First-principles data

PrAgSb2(100) surface (space group P4/nmm, #129), film thickness 4.3 Å | GGA-PBEsol (remark: doubtful) | average DOS within approximately ±0.2 eV of the Fermi level: 1.930 states/eV per atom
Sr5Bi2OSe (space group P4/mmm) | WC | formation energy per atom: -1.74 eV/atom
SrMg11Pt (space group C2/m, #12) | r²SCAN | second-order elastic constant C46: -0.4 GPa
LaMnCoP2 (space group I-4m2, #119) | r²SCAN | occupied Co 3d band center relative to the Fermi level: -2.39 eV | 3p orbital population per P atom (occupied states): 3.8 | occupied P 3p band center relative to the Fermi level: -4.12 eV